Calculated properties

Calculations on RbLi2IBr2 (#11) with r2SCAN+rVV10 yield a mean Bader charge (Rb) of 0.87 e, a mean Bader charge (Li) of 0.88 e, a mean Bader charge (I) of -0.88 e and a mean Bader charge (Br) of -0.88 e.

Calculations on Co at the Ni position in U2Ni2Sn (#127) (25% Co substitution) with WC yield a density of states within about 0.4 eV of the Fermi level of 1.925 states/eV per atom, a spin polarisation near the Fermi level of 17.02 %, a net spin moment of the cell of 1.759 μB and a largest spin moment on one atom of 0.420 μB.

Calculations on SnZn5S3TeSe2 (#8) with HSE06 yield a calculated smallest direct gap of 1.841 eV.

With r2SCAN, we obtain for SiB3 (#74) a highest phonon frequency of 1081 cm-1, a mean phonon frequency of 612 cm-1, a Debye temperature of the mean phonon frequency of 1175 K, a widest phonon gap of 58 cm-1, a zero point energy of 113.9 meV/atom and an isochoric specific heat at 298 K of 0.866 J/(g K).

With r2SCAN, we obtain for La2Ir9B6 (#191) a states at Fermi level with spin-orbit coupling of 0.20 per eV per atom and a cohesive energy with spin-orbit coupling of 6.66 eV/atom.

With r2SCAN, we obtain for NbFe2Pd6 (#12) a resistivity times mean free path along worst axis of 18.2 ×10⁻¹⁶ Ω m² and a spin polarisation of current of -2 %.

Calculations on PdPt3In2Te6 (P-3m1) with r2SCAN+rVV10 yield a mean Bader charge (Pd) of -0.13 e, a mean Bader charge (Pt) of -0.63 e, a mean Bader charge (In) of 0.73 e and a mean Bader charge (Te) of 0.09 e.

Calculations on cubic MgO2 with r2SCAN yield a strongest Raman line of 909 cm-1, a strongest Raman line percent of area of 43, a strongest Raman line efficiency of 190 ×10⁻⁹ per cm per sr, a total Raman efficiency of 450 ×10⁻⁹ per cm per sr and a mean electronic permittivity of 2.85.

With r2SCAN+rVV10, we obtain for C36H26S4 (#2) an electrons per atom (filled shells, C 2p) of 3.1, an electrons per atom (filled shells, H 1s) of 0.7, a band centre from the valence band top (filled shells, H 1s) of -6.59 eV, an electrons per atom (filled shells, S 3p) of 3.9 and a band centre from the valence band top (filled shells, S 3p) of -4.48 eV.

Calculations on Sr2AmTaO6 (#14) with r2SCAN yield an effective density of valence states at 300 K of 1.8e+20 per cm³, a distance to the next valence band of its spin of 0.00 eV and a distance to the valence top of the other spin of 2.57 eV.

Calculations on RhHf2N2 (#139) with PBEsol with spin–orbit coupling yield a superconducting temperature at other mu star (0.10) of 0.25 K and a superconducting temperature at other mu star (0.16) of 0.00 K.

Calculations on BaVS2H (#123) with PBEsol+DMFT yield a largest lasting moment of a d shell in the paramagnet of 1.920 μB, a largest instantaneous moment of a d shell of 2.408 μB and a mass enhancement of the quasiparticles of 3.710.

With r2SCAN+rVV10 with HSE06 band edges, we obtain for Fe at the In position in ordered In0.5Al0.5Sb (#122) a unpaired electrons (charge 0) of 5, a unpaired electrons (charge -1) of 4 and a unpaired electrons (charge -2) of 3.

With r2SCAN, we obtain for CaN (#12) an energy above hull of 0.0 meV/atom, a cohesive energy of 4.29 eV/atom and a density of 2.56 g/cm³.

Calculations on Ag2ZnIn2S5 (#8) with r2SCAN+rVV10 yield a shear modulus of 17 GPa and a Young's modulus of 47 GPa.

Calculations on Li2PtS2 (#71) with r2SCAN yield a mean Bader basin volume (Li) of 3.6 Å³, a mean Bader basin volume (Pt) of 22.7 Å³ and a mean Bader basin volume (S) of 26.9 Å³.